Calculated properties

According to r2SCAN, the gallium rhodium fluoride GaRhF$_{6}$ in R-3 has an electron mass m* in the basal (ab) plane of 3.7 mₑ and an effective electron mass in the c direction of 1.9 mₑ.
At the r2SCAN level, the potassium gallium hydride KGaH$_{2}$ in Cmcm shows an effective electron mass in the c direction of 0.059 mₑ, a conduction-band effective mass along b of 0.58 mₑ and an electron effective mass along the a axis of 1.0 mₑ.
According to r2SCAN, the silver copper indium fluoride AgCuInF$_{6}$ in C2/c has a conduction-band effective mass along b of 24 mₑ.
At the r2SCAN level, the potassium thallium zinc fluoride KTl$_{3}$Zn$_{2}$F$_{8}$ in P-3m1 shows an electron mass m* in the basal (ab) plane of 0.69 mₑ and an effective electron mass in the c direction of 0.52 mₑ.